According to r²SCAN+rVV10, triclinic SnAgH2F8 [P-1] has an energy above hull of 57 meV/atom, a cohesive energy of 3.50 eV/atom, a density of 4.42 g/cm³ and a formation energy with spin-orbit coupling of -1.966 eV/atom.